DFT results

According to r2SCAN+rVV10, In1 S3 Sc1 (P21/m, No. 11) has an upper limit of the phonon spectrum of 416 cm-1, a frequency of the highest longitudinal optical (LO) mode at the Γ point of 416 cm-1, an arithmetic mean of the phonon frequencies of 206 cm-1, a Debye temperature θD from the average phonon frequency of 395 K, a widest gap in the phonon density of states of 0 cm-1 and a zero-point energy of 38.3 meV/atom. At the r²SCAN level, Fe3 Ge3 Hf2 Ru3 Ti1 (Imm2, No. 44) (remark: doubtful) shows an average electron effective mass of 1.09 mₑ. At the SevenNet-l3i5 (machine-learned potential) level, ordered Hf0.5Zr0.5Ni (Amm2, No. 38) shows a minimum optical phonon frequency ω_min at the Γ point (imaginary modes negative) of 85.69 cm-1. At the r²SCAN level, LaPtCuAl5 (Imm2) shows a La 5d orbital occupancy per atom of 2.2, a lanthanum 5d band centre (filled states only, Fermi level at zero) of -2.53 eV, a La 4f orbital occupancy per atom of 0.2, a lanthanum 4f band centre (filled states only, Fermi level at zero) of -1.64 eV, a Pt 5d orbital occupancy per atom of 9.0 and a platinum 5d band centre (filled states only, Fermi level at zero) of -4.67 eV. According to r2SCAN+rVV10, BaPdSnSb (Cmcm) has an elastic modulus c44 of 21.3 GPa, an elastic modulus c55 of 24.8 GPa and an elastic modulus c66 of 31.3 GPa. At the r²SCAN level, Ga1 Ge1 Li1 (P63mc, No. 186) shows a B/G of 1.27, a longitudinal sound velocity vL of 5.07 km/s, a sound velocity vT (shear mode) of 3.15 km/s, a Debye-averaged speed of sound of 3.47 km/s, a θD of 401 K and a κL,min of 0.95 W m-1 K-1. According to r²SCAN, Sr2Au3In4Bi (P-4m2) has a distance between the nearest gold and indium atoms of 2.68 Å, a distance between the nearest indium and bismuth atoms of 2.95 Å and a distance between the nearest strontium and gold atoms of 3.58 Å. According to r2SCAN+U, Er1 Fe1 O3 (Pnma, No. 62) has a F_vib(50 K) of 62 meV/atom, a F_vib(100 K) of 60 meV/atom, a F_vib(200 K) of 51 meV/atom, a F_vib(298 K) of 34 meV/atom, a F_vib(600 K) of -56 meV/atom and a F_vib(1000 K) of -231 meV/atom. According to PBE0, ordered Mg0.25Hg0.25Zn0.5S (Cm, No. 8) has a computed band gap Eg of 2.70 eV. At the r²SCAN level, Y3Cu3Ga (C2/m) shows an unscreened plasma frequency of 2.81 eV, a vF,rms of 2.88 ×10⁵ m/s, a ρ0λ product of 19.0 ×10⁻¹⁶ Ω m², a minimum plasma energy ħω_p of 2.08 eV, a plasma frequency along the direction where it is highest of 3.78 eV and a figure of merit ρλ along the optimal transport axis of 10.8 ×10⁻¹⁶ Ω m². At the r²SCAN level, a (3 3 1)-oriented surface of cubic Rb2TiF6 (Fm-3m, No. 225) (terminated by 2 F, with RbF beneath) shows an occupied surface-state level above the bulk VBM of 0.35 eV and a tensile surface stress τ averaged over in-plane directions of 0.0 N/m. At the r²SCAN level, CoSnAs (Pmn21) shows a ΔEf of -0.05 eV per atom. According to r2SCAN+rVV10, Rh2AsTe (P4mm) has a resistivity × MFP, worst axis of 125 ×10⁻¹⁶ Ω m². According to r2SCAN with spin–orbit coupling, p-type carriers in Bi2 Mg1 Se4 (R-3m, No. 166) (remark: The undoped crystal's own electrons and holes change the coefficient by 10 μV/K or more up to 10¹⁸ per cm³ at 600 K and up to 10¹⁹ at 900 K, and the second set's often at heavier doping and lower temperature too. Those values, of which some even have their sign reversed, hang on the gap, and on giving electrons and holes the same relaxation time. r2SCAN usually makes a gap too narrow. HSE06 gives these bands a gap of 0.51 eV) has a maximum power factor per unit relaxation time (PF/τ) for Seebeck magnitudes ≥ 100 μV/K at 300 K of 2.4 ×10¹⁰ W/(m K² s) and a maximum power factor per unit relaxation time (PF/τ) for Seebeck magnitudes ≥ 100 μV/K at 600 K of 6.7 ×10¹⁰ W/(m K² s). At the GGA-PBEsol level, Al2 Ti1 (Cmcm, No. 63) (on the lattice of MoAl2) shows a computed band gap Eg of 0.00 eV. At the r²SCAN level, B6 Nb2 Ti2 V1 (Cmmm, No. 65) shows an interband part of Im ε(ω) at a photon energy of 3 eV of 16 and an interband part of Im ε(ω) at a photon energy of 5 eV of 11.